When RbSiI3 (space group R3m) is calculated with r2SCAN+rVV10, the magnetic moment per formula unit is 0.00 μB.
We ran r2SCAN meta-GGA on kalsilite (KAlSiO₄) (space group P6₃, no. 173) and found that its net magnetic moment is 0.00 μB/formula unit.
When orthorhombic LuCr₅Al₇ (space group Imm2, no. 44) is calculated with GGA-PBE, the net moment is 0.01 μB/formula unit.
When monoclinic AuGe₂Si₂₁O₄₈ (space group C2, no. 5) is calculated with PBE0 (remark: the magnetic order is undecided), the total magnetic moment per formula unit is 1.00 Bohr magnetons.
We ran HSE06+D3 on rhombohedral WTe₂ (space group R3m, no. 160) and found that its total magnetic moment is 0.00 μB per formula unit.
When hexagonal NiIn₂GaO₆ (space group P6̄m2, no. 187) is calculated with r2SCAN meta-GGA, the net moment is 0.00 μB/formula unit.
When orthorhombic GdFeO₃ is calculated with r2SCAN meta-GGA (remark: the magnetic order is undecided), the total spin moment is 0.00 μB per formula unit.
We ran r2SCAN+U on rhombohedral NbMo₃₁O₄₈ (space group R3, no. 146) and found that its magnetic moment is 1.00 μB/formula unit.
We ran r2SCAN+rVV10 on hexagonal NaNbN₂ (space group P6₃/mmc, no. 194) and found that its net moment per formula unit is 0.00 μB.
When monoclinic CsScO₂ (space group C2/c, no. 15) is calculated with r2SCAN+rVV10, the magnetic moment per formula unit is 0.00 μB.
When orthorhombic Co₃Pd (space group Imm2, no. 44) is calculated with GGA-PBE (remark: another spin order may be lower), the total spin moment is 5.47 μB per formula unit.
We ran rVV10 on VS2 (space group R3m) (remark: other calculations of this phase find no net moment) and found that its magnetic moment per formula unit is 0.86 μB.
We ran r2SCAN+U on rhombohedral BiFe(BO₃)₂ (space group R3̄, no. 148) and found that its net moment per formula unit is 0.00 μB.
When tetragonal BaFe₂HfO₆ (space group P4/mmm, no. 123) is calculated with LAK (remark: another spin order may be lower), the magnetic moment is 9.20 μB/formula unit.
We ran r2SCAN+U on orthorhombic KMoF₆ (space group Immm, no. 71) and found that its net magnetisation is 1.00 μB per formula unit.
We ran r2SCAN+D4 on CuGaBr2Cl2 (space group C2) and found that its magnetic moment per formula unit is 0.00 μB.
When cubic TaCo₂Ga (space group Fm3̄m, no. 225) is calculated with r2SCAN meta-GGA, the magnetic moment is 2.0 μB per formula unit.
We ran GGA-PBEsol on rhombohedral MgMn₂GeO₆ (space group R3, no. 146) (remark: another spin order may be lower) and found that its total spin moment per formula unit is 2.0 μB.
We ran r2SCAN meta-GGA on MnN (space group P63/mmc) and found that its net magnetic moment is 0.00 μB/formula unit.
When tetragonal NiIr₂O₆ (space group P4₂/mnm, no. 136) is calculated with r2SCAN meta-GGA (remark: the magnetic order is undecided), the total magnetic moment is 1.70 μB per formula unit.
We ran r2SCAN meta-GGA on Li2Sr3Sc2O5S2 (space group I4/mmm) and found that its total magnetic moment per formula unit is 0.00 Bohr magnetons.
We ran r2SCAN meta-GGA on hexagonal BaNi₂Cu₃ (space group P6/mmm, no. 191) and found that its net moment is 0.00 μB/formula unit.
When cubic CrAsSe (space group P2₁3, no. 198) is calculated with GGA-PBEsol, the total spin moment is 3.0 μB per formula unit.
We ran r2SCAN meta-GGA on tetragonal Fe₃Ni₄Al (space group I4/mmm, no. 139) and found that its net magnetic moment is 10.95 μB/formula unit.